Formula, Symmetry, Method, Result
Y2ZnAl, Fm-3m, r²SCAN, cell volume 370.4 Å³; number of formula units Z 4
YCu, Cmcm, BEEF-vdW, cell volume (Z = 4) 176.0 Å³
Ca2Ni3CuSiGe, "P3m1, no. 156", MACE-MPA-0 (machine-learned potential), cell volume 142.4 Å³; number of atoms in the cell 8
Fe5CoNi2B8, "Pm, no. 6", MACE-MPA-0 (machine-learned potential), cell volume 125.1 Å³; number of atoms in the cell 16; volume per atom 7.820 Å³
OsTeS, P213, r2SCANh, cell volume 220.1 Å³; number of formula units Z 4
CdZnSe2, "P-4m2, no. 115", Stillinger-Weber (force field), cell volume 100.4 Å³; number of formula units Z 1
PdHgF6, "R-3, no. 148", r2SCAN+rVV10, cell volume (hexagonal axes) 320.8 Å³; number of atoms in the cell 24
Mo2NbTe6, C2/m, rev-vdW-DF2, cell volume (Z = 2) 467.3 Å³
Mg2ScSbO6, "R3, no. 146", r²SCAN, "cell volume (hexagonal axes, 30 atoms) 329.4 Å³"
Ag4Ge2S4TeSe, "Cm, no. 8", PET-OMat-S (machine-learned potential), cell volume 600.3 Å³; number of formula units Z 2
BaAl(BO3)F2, "P63/m, no. 176", r²SCAN, cell volume (16 atoms) 193.8 Å³; volume per atom 12.11 Å³
15R-SiC, -, PET-OMAD-S (machine-learned potential), cell volume (hexagonal axes) 310.5 Å³; number of atoms in the cell 30
Ti5C2N3, R-3m, GFN1-xTB (tight binding), cell volume (hexagonal axes) 284.0 Å³; number of atoms in the cell 30
Ni4CuAl5, P-6m2, MACE-MPA-0 (machine-learned potential), cell volume 126.2 Å³; number of formula units Z 1
KCdP, "P63/mmc, no. 194", r²SCAN, cell volume (Z = 2) 166.5 Å³; volume per atom 27.75 Å³
Mn2CoNi, "P2/m, no. 10", PBEsol, cell volume 40.67 Å³; number of atoms in the cell 4